DFT results

CuGeS3 (space group P2_1/m), 300 K by r²SCAN+rVV10 (remark: metallic, and in good metals electrons carry most of the heat; the lattice part leaves out scattering by electrons, so may be too high) => lattice thermal conductivity (a) 4.7 W/(m K), lattice thermal conductivity (b) 13 W/(m K), lattice thermal conductivity (c) 0.91 W/(m K)
Eu2AmMoO6 (space group P-1) by r²SCAN+U => field gradient Vzz (Mo) -8.92 ×10²¹ V/m², field gradient's asymmetry (Mo) 0.33, quadrupole coupling size (Mo) 4.74 MHz, highest NQR line (Mo) 1.39 MHz
Ag2AuZn5 (space group I4/mmm) by DFT-r2SCAN => interband ε2 (0.5 eV) 27, interband ε2 (0.75 eV) 9.9, interband ε2 (1 eV) 17, interband ε2 (1.25 eV) 11, interband ε2 (1.5 eV) 15, interband ε2 (2 eV) 16
B2Sc3N5 (space group R3m) by DFT-r2SCAN => volume 11.1 Å³ per atom